Q: What does r2SCAN give for Sm2MoO6 (C2/c)?
A: The phonon cut-off frequency ν<sub>max</sub> is 877 1/cm, the frequency of the uppermost LO branch as q → 0 is 876 1/cm, the first moment of the normalized phonon density of states is 349 1/cm, the θ<sub>D</sub> (from mean phonon frequency) is 670 K, the max. phononic bandgap width is 91 1/cm and the zero-point energy correction is 65.0 meV atom⁻¹.

Task: estimate the r2SCAN+U result for W<sub>2</sub>CrLiO<sub>8</sub> (No. 15).
Answer: phonon cut-off frequency ν<sub>max</sub> 932 1/cm, frequency of the uppermost LO branch as q → 0 927 1/cm, first moment of the normalized phonon density of states 409 1/cm, θ<sub>D</sub> (from mean phonon frequency) 784 K, max. phononic bandgap width 14 1/cm and zero-point energy correction 76.0 meV atom⁻¹

Task: estimate the r2SCAN result for SnHg<sub>2</sub>SiP<sub>4</sub> (No. 82).
Answer: phonon cut-off frequency ν<sub>max</sub> 466 1/cm, frequency of the uppermost LO branch as q → 0 463 1/cm, first moment of the normalized phonon density of states 220 1/cm, θ<sub>D</sub> (from mean phonon frequency) 422 K, max. phononic bandgap width 69 1/cm and zero-point energy correction 40.9 meV atom⁻¹

Q: What does r2SCAN give for TiCs<sub>2</sub>OF<sub>4</sub> (No. 63)?
A: The phonon cut-off frequency ν<sub>max</sub> is 970 1/cm, the frequency of the uppermost LO branch as q → 0 is 970 1/cm, the first moment of the normalized phonon density of states is 233 1/cm, the θ<sub>D</sub> (from mean phonon frequency) is 447 K, the max. phononic bandgap width is 306 1/cm and the zero-point energy correction is 43.4 meV atom⁻¹.

Task: estimate the r2SCAN result for RhTiAs (No. 62) (remark: may be too low, without LO-TO splitting).
Answer: phonon cut-off frequency ν<sub>max</sub> 309 1/cm

Task: estimate the r2SCAN+rVV10 result for SnAlCuSe<sub>4</sub> (No. 82).
Answer: phonon cut-off frequency ν<sub>max</sub> 370 1/cm, frequency of the uppermost LO branch as q → 0 370 1/cm, first moment of the normalized phonon density of states 166 1/cm, θ<sub>D</sub> (from mean phonon frequency) 318 K, max. phononic bandgap width 106 1/cm and zero-point energy correction 30.8 meV atom⁻¹

Q: What does r2SCAN+rVV10 give for Hf<sub>2</sub>TeS<sub>6</sub> (No. 12)?
A: The phonon cut-off frequency ν<sub>max</sub> is 332 1/cm, the frequency of the uppermost LO branch as q → 0 is 329 1/cm, the first moment of the normalized phonon density of states is 198 1/cm, the θ<sub>D</sub> (from mean phonon frequency) is 380 K, the max. phononic bandgap width is 0 1/cm and the zero-point energy correction is 36.8 meV atom⁻¹.

Task: estimate the r2SCAN result for VInO<sub>4</sub> (No. 30).
Answer: phonon cut-off frequency ν<sub>max</sub> 883 1/cm, first moment of the normalized phonon density of states 387 1/cm, θ<sub>D</sub> (from mean phonon frequency) 743 K, max. phononic bandgap width 16 1/cm, zero-point energy correction 72.0 meV atom⁻¹ and constant-volume specific heat capacity at 298 K 0.480 J/(g K)